{"formula": "trigonal Al2B2P3Sb", "sg": "No. 156", "xc": "OFR2", "density of states N(E) averaged over approximately EF ± 0.2 eV [states/eV per atom]": 0.194}
{"formula": "Zr2La2O7 pyrochlore", "case": "La interstitial", "xc": "HSE06", "(+1/+3) CTL above the VBM [eV]": 4.41, "(+1/+3) CTL below the CBM [eV]": 1.19}
{"formula": "monoclinic HfCu2Te2Se", "sg": "No. 12", "xc": "HSE06", "theoretical band gap [eV]": 0.5}
{"formula": "matlockite (PbClF)", "sg": "P4/nmm", "case": "holes", "xc": "r²SCAN + spin-orbit coupling", "Seebeck coefficient (1e+18 cm⁻³ doping, 900 K) [μV/K]": 816, "Seebeck coefficient (1e+19 cm⁻³ doping, 900 K) [μV/K]": 618, "Seebeck coefficient (1e+20 cm⁻³ doping, 900 K) [μV/K]": 419, "Seebeck coefficient (1e+21 cm⁻³ doping, 900 K) [μV/K]": 225}
{"formula": "monoclinic RaN2", "sg": "No. 15", "xc": "r2SCAN", "single-axis rms displacement u_rms (Ra, 0 K) [Å]": 0.034, "single-axis rms displacement u_rms (N, 0 K) [Å]": 0.066}
{"formula": "Na3PaF8", "sg": "I4/mmm", "xc": "HSE06", "theoretical band gap [eV]": 6.6}
{"formula": "monoclinic Mo2TbSbO9", "sg": "No. 15", "case": "Mössbauer hyperfine parameters of 121Sb", "xc": "r2SCAN", "δ(Sb) relative to InSb [mm/s]": -3.77, "Mössbauer quadrupole coupling of antimony [mm/s]": 17.49, "electric field gradient (EFG) Vzz at antimony nuclei [×10²¹ V/m²]": -39.9, "asymmetry parameter of the electric field gradient at Sb": 0.05}
{"formula": "rhombohedral CrMn3La3SrO12", "sg": "No. 146", "case": "for T = 600 K", "xc": "r²SCAN+U", "lattice thermal conductivity (κl) along [100] [W/(m·K)]": 1.5, "lattice thermal conductivity along the b axis [W/(m·K)]": 1.5, "c-axis lattice thermal conductivity [W/(m·K)]": 1.6}
{"formula": "monoclinic Ir4Si5", "sg": "No. 11", "case": "for T = 600 K", "xc": "r2SCAN", "remark": "metallic, and in good metals electrons carry most of the heat; by r2SCAN, their part is 24 W/(m K) at 300 K; the lattice part leaves out scattering by electrons, so may be too high", "lattice heat conductivity [W/(m·K)]": 3.8, "lattice thermal conductivity without isotope scattering [W/(m·K)]": 3.8, "lattice thermal conductivity κL for 100 nm grains [W/(m·K)]": 2.9, "lattice contribution to the thermal diffusivity [mm²/s]": 1.4, "heat capacity at constant volume (Cv) [MJ/(m³ K)]": 2.75, "Cv-weighted anharmonic phonon linewidth as % of frequency": 2.5}
{"formula": "monoclinic FeZr3", "sg": "No. 12", "xc": "r2SCAN", "optical absorption per unit volume of a small spherical particle in water between 400 and 700 nm [μm²/μm³]": 13, "optical absorption per unit volume of a small spherical particle in water between 700 and 1350 nm [μm²/μm³]": 4.3}
{"formula": "trigonal LiKSO4", "sg": "No. 159", "xc": "r2SCAN", "ε_inf": 2.19, "ionic contribution to the dielectric constant": 2.97, "refr. index": 1.48, "birefringence": 0.002, "electronic zero-frequency reflectivity R(0)": 0.037, "electronic part of the polarisability (αel) [Å³ per formula unit]": 6.66, "expt.": "LiKSO4 (II, P63): size of the birefringence = 0.0006 (at 546.1 nm); LiKSO4 (P63): refractive index = 1.4703 (single crystal, at 656 nm, along c)"}
{"formula": "monoclinic SrInP2O8", "sg": "No. 12", "xc": "r2SCAN", "4d-projected local density of states at the Fermi level per eV per strontium atom": 0.026, "5s-projected local density of states at the Fermi level per eV per indium atom": 0.003, "5p-projected local density of states at the Fermi level per eV per indium atom": 0.015, "3p-projected local density of states at the Fermi level per eV per phosphorus atom": 0.008, "2p-projected local density of states at the Fermi level per eV per oxygen atom": 0.62}
{"formula": "TiN(001) on N-ended TaN(10−12) (tungsten carbide structure)", "xc": "r²SCAN+rVV10", "work of separation (WoS) [J/m²]": 1.51, "min(W_sep, 2γ_metal) [J/m²]": 1.51, "wetting angle θ [degrees]": 99, "metal–substrate distance [Å]": 1.94}
{"formula": "orthorhombic Cu3BiS4", "sg": "No. 31", "xc": "r2SCAN", "6s-projected local density of states at the Fermi level per eV per bismuth atom": 0.26, "6p-projected local density of states at the Fermi level per eV per bismuth atom": 0.10, "3d-projected local density of states at the Fermi level per eV per copper atom": 0.67, "3p-projected local density of states at the Fermi level per eV per sulfur atom": 0.91}
{"formula": "trigonal Al2Mg2S5", "sg": "No. 164", "case": "substitutional Li impurity at the Mg site, at the allowed chemical potentials that minimize its formation energy", "xc": "r²SCAN+rVV10 with HSE06 band edges", "E_form at the VBM (q = +1) [eV]": 1.24, "E_form at the VBM (q = 0) [eV]": 1.28, "E_form at the VBM (q = -1) [eV]": 1.96}
{"formula": "tetragonal Cu4Pt5W(110) slab", "sg": "No. 123", "case": "7.8 Å thick film", "xc": "HSE06", "density of states N(E) averaged over approximately EF ± 0.2 eV [states/eV per atom]": 0.346}